Sr2HfNbO6 (I4/m) by PET-OMat-S (machine-learned potential) → unit cell volume 275.2 Å³, number of formula units Z 2